First-principles data

compound; symmetry; case; method; result
KNiRhCl6; P-31c, trigonal; -; PBEsol; "largest on-site spin moment 1.413 μB; energy relative to the P312 ordering -0.103 meV per atom"
PrBr3 (praseodymium bromide); Cmcm, orthorhombic; -; HSE06+D3(BJ); largest on-site spin moment 1.912 μB
Cs2UBr6 (cesium hexabromouranate(IV)); Fm-3m, cubic; -; MGGAC; largest on-site spin moment 2.122 μB
YSc5AlN7; Cm; neutral Sc vacancy (site 3 of 5), 42-atom cell; LDA; largest on-site spin moment 0.388 μB